First-principles data

When tetragonal KLiC₂ (space group #129) is calculated with a learned potential, harmonic, on a structure that the potential relaxed and DFT didn't, the lowest zone-center optical phonon frequency (MLIP, imaginary shown as negative) is -48 1/cm, the ω_max(Γ) (MLIP, no LO-TO splitting) is 1873 1/cm, the phonon ω_min over cell-doubling q (ML potential, < 0 if imaginary) is -99 1/cm, the wavenumber of the largest imaginary mode from a machine-learned force field (written as negative, 0 if absent) is -99 1/cm and the maximum phonon frequency (machine-learning potential) is 1874 1/cm.

When orthorhombic W₂Au₃P₅ (space group #31) is calculated with PET-MAD, harmonic, on a structure that the potential relaxed and DFT didn't, the lowest zone-center optical phonon frequency (MLIP, imaginary shown as negative) is 9 1/cm, the ω_max(Γ) (MLIP, no LO-TO splitting) is 553 1/cm, the phonon ω_min over cell-doubling q (ML potential, < 0 if imaginary) is 4 1/cm, the wavenumber of the largest imaginary mode from a machine-learned force field (written as negative, 0 if absent) is 0 1/cm, the maximum phonon frequency (machine-learning potential) is 553 1/cm and the average vibrational frequency calculated with a machine-learned force field is 217 1/cm.